Sr2ScSb2 (Ibam) | r²SCAN+rVV10 | cell volume V 693.6 Å³ | number of atoms in the cell 20 | volume per atom 34.68 Å³
FeCo4Al3 (P4/mmm) | r2SCAN | unit cell volume (8 atoms) 91.12 Å³ | volume per atom 11.39 Å³
Zr3MoSi2Ge2 (Pmm2, no. 25) | PET-OMAD-S (machine-learned potential) | unit-cell volume (Z = 1) 139.1 Å³
C14H12N4O2S (P-1, no. 2) | r²SCAN+rVV10 | volume of the conventional unit cell (66 atoms) 650.8 Å³
ordered Al0.25Ga0.75Sb (P-43m, no. 215) | r2SCAN | unit-cell volume 231.2 Å³ | number of atoms in the cell 8 | volume per atom 28.91 Å³
KVO3 (Pbcm, no. 57) | r²SCAN+D3 | unit-cell volume 305.2 Å³ | number of atoms in the cell 20
Er2FeGa8 (P4/mmm, no. 123) | r2SCAN | volume of the unit cell (Z = 1) 193.5 Å³
LaCuOSe (P4/nmm, no. 129) | r2SCAN | unit cell volume 145.1 Å³ | number of formula units Z 2 | volume per atom 18.14 Å³
Ag5Cu3 (I4mm, no. 107) | PBEsol | unit cell volume (Z = 2) 235.4 Å³
InGa2PAs2 (P3m1) | PET-OMAD-S+D3(BJ) (machine-learned potential) | cell volume 137.3 Å³ | number of atoms in the cell 6
Pd9AgBi2 (P4/mmm, no. 123) | r²SCAN+SOC | cell volume 199.5 Å³ | number of atoms in the cell 12
K3Pt4In2 (C2/c, no. 15) | r2SCAN | unit cell volume 784.4 Å³ | number of atoms in the cell 36
hexagonal Laves phase Mn2Co3Ge (P63/mmc) | r2SCAN | volume of the conventional unit cell 153.5 Å³ | number of formula units Z 2
ordered Zr0.5Ti1.5B (P-1, no. 2) | PET-MAD-S 1.6 (machine-learned potential) | volume of the conventional unit cell (12 atoms) 170.4 Å³
K4TaNb3O8F8 (P2/c, no. 13) | r²SCANh | unit-cell volume 740.2 Å³ | number of formula units Z 2
Ru2Cu3 (C2/m, no. 12) | r2SCAN | unit cell volume (160 atoms) 1968 Å³
Lu12Ta3WO28 (P1, no. 1) | r2SCAN | volume of the unit cell 558.8 Å³ | number of formula units Z 1 | volume per atom 12.70 Å³
YP (Fm-3m, no. 225) | PBE | conventional cell volume (8 atoms) 182.6 Å³
HfTiO4 (Pmn21) | PBE | cell volume V 229.3 Å³ | number of atoms in the cell 12
MoMnN (I-4m2) | MACE-MPA-0 (machine-learned potential) | unit-cell volume 135.5 Å³ | number of atoms in the cell 12 | volume per atom 11.29 Å³
Sc3AsTe (P21/m) | r²SCAN+SOC | cell volume 226.6 Å³ | number of atoms in the cell 10
D03 Cu3Sb | r²SCAN+rVV10 | cell volume V (Z = 4) 231.4 Å³ | volume per atom 14.46 Å³
Pt2Te3 (R-3m, no. 166) | optB86b-vdW | volume of the unit cell (hexagonal axes, Z = 6) 723.9 Å³
LaGa2 (P6/mmm, no. 191) | PBE | unit-cell volume 72.43 Å³ | number of atoms in the cell 3 | volume per atom 24.14 Å³